Task: estimate the r2SCAN+rVV10 result for Cs2NaTaTe4 (space group P-1).
Answer: magnetic moment per formula unit 0.00 μB

Task: estimate the r2SCAN+rVV10 result for BrLaNeO (space group P4/nmm, no. 129).
Answer: magnetic moment per formula unit 0.00 μB

Q: What does r2SCAN+U give for CdMn<sub>2</sub>O<sub>6</sub>U (space group Ibca, no. 73)?
A: The magnetic moment per formula unit is 0.00 μB.

Task: estimate the DFT (PBEsol) result for FeGa<sub>2</sub>Ni<sub>5</sub> (space group I4/mmm, no. 139) (remark: another spin order may be lower).
Answer: magnetic moment per formula unit 3.94 μB

Q: What does r2SCAN meta-GGA give for Co<sub>5</sub>Ge<sub>2</sub>Mn (space group P4/mmm, no. 123)?
A: The magnetic moment per formula unit is 10.28 μB.

Task: estimate the r2SCAN meta-GGA result for Cr<sub>7</sub>Tc (space group R-3m, no. 166).
Answer: magnetic moment per formula unit 0.00 μB

Task: estimate the r2SCAN meta-GGA result for GeHfMn (space group P-62m, no. 189).
Answer: magnetic moment per formula unit 2.81 μB

Task: estimate the BLYP result for Co<sub>5</sub>Mo (space group Cmmm, no. 65) (remark: another spin order may be lower).
Answer: magnetic moment per formula unit 3.67 μB

Q: What does r2SCAN+U give for Be<sub>2</sub>CrF<sub>7</sub> (space group Imma, no. 74) (remark: the magnetic order is undecided)?
A: The magnetic moment per formula unit is 3.0 μB.

Q: What does r2SCAN+rVV10 give for Cu6As4S9 (space group P1)?
A: The magnetic moment per formula unit is 0.00 μB.

Q: What does r2SCAN meta-GGA give for GaGeSc<sub>2</sub> (space group Amm2, no. 38)?
A: The magnetic moment per formula unit is 0.00 μB.

Task: estimate the vdW-DF result for Mo4CoPtNi2 (space group P4/mmm) (remark: another spin order may be lower).
Answer: magnetic moment per formula unit 0.89 μB

Q: What does r2SCAN meta-GGA give for Ca<sub>2</sub>N<sub>4</sub>WZn (space group P2<sub>1</sub>/m, no. 11)?
A: The magnetic moment per formula unit is 0.00 μB.

Task: estimate the DFT (PBEsol) result for AgAuCoSn<sub>2</sub> (space group P3m1, no. 156).
Answer: magnetic moment per formula unit 0.14 μB

Task: estimate the r2SCAN+rVV10 result for Au<sub>2</sub>NaO<sub>4</sub>Rb (space group Cmmm, no. 65).
Answer: magnetic moment per formula unit 0.00 μB

Task: estimate the PBEsol+SOC result for Co<sub>6</sub>HfSn (space group P4/mmm, no. 123) (remark: another spin order may be lower).
Answer: magnetic moment per formula unit 5.65 μB

Q: What does r2SCAN meta-GGA give for Fe<sub>2</sub>GeS<sub>4</sub> (space group I-4, no. 82)?
A: The magnetic moment per formula unit is 0.00 μB.

Q: What does r2SCAN meta-GGA give for C<sub>7</sub>Ta<sub>6</sub>Zr<sub>3</sub> (space group P-31m, no. 162)?
A: The magnetic moment per formula unit is 0.00 μB.

Task: estimate the DFT (PBE) result for BrTl (space group P4/nmm, no. 129).
Answer: magnetic moment per formula unit 0.00 μB

Q: What does r2SCAN meta-GGA give for Be<sub>2</sub>Ir<sub>2</sub>Ti (space group I4/mmm, no. 139)?
A: The magnetic moment per formula unit is 0.00 μB.

Task: estimate the r2SCAN meta-GGA result for NaPt<sub>4</sub>Si<sub>3</sub> (space group P4/mmm, no. 123).
Answer: magnetic moment per formula unit 0.00 μB

Q: What does r2SCAN meta-GGA give for Er<sub>4</sub>PSe<sub>3</sub> (space group Cmmm, no. 65) (remark: 4f moments left out)?
A: The magnetic moment per formula unit is 0.00 μB.

Q: What does DFT (PBE) give for MnZn (space group Pm-3m) (remark: other calculations of this phase find no net moment)?
A: The magnetic moment per formula unit is 2.78 μB.

Task: estimate the DFT-LDA result for BiFe<sub>2</sub>O<sub>6</sub>Ru (space group R3, no. 146) (remark: doubtful; another spin order may be lower).
Answer: magnetic moment per formula unit 0.96 μB